{"formula": "h-TiAl2", "xc": "DFT (LDA)", "unit cell volume (Z = 4) [Å³]": 182.3, "volume per atom [Å³]": 15.19}
{"formula": "Rb2OsO2F4", "sg": "#12", "xc": "DFT (LDA)", "unit cell volume [Å³]": 267.3, "number of formula units Z": 2}
{"formula": "PtRh", "sg": "#166", "xc": "optB88-vdW", "unit cell volume (hexagonal axes, 6 atoms) [Å³]": 89.66}
{"formula": "Nb2Ru", "sg": "P-3m1", "xc": "PET-OMAD-S (machine-learned potential)", "unit cell volume [Å³]": 96.05, "number of formula units Z": 2}
{"formula": "L12 MnPt3", "sg": "Pm-3m", "xc": "DFT-r2SCAN", "unit cell volume [Å³]": 59.84, "number of formula units Z": 1}
{"formula": "Au3GaO4", "sg": "#65", "xc": "DFT-r2SCAN", "unit cell volume (16 atoms) [Å³]": 212.3, "volume per atom [Å³]": 13.27}
{"formula": "Nb2ZrC3", "sg": "P-3m1", "xc": "PET-MAD-S 1.6 (machine-learned potential)", "unit cell volume [Å³]": 70.81, "number of formula units Z": 1}
{"formula": "Co6NiAs4", "sg": "#187", "xc": "DFT-r2SCAN", "unit cell volume (Z = 1) [Å³]": 135.5, "volume per atom [Å³]": 12.32}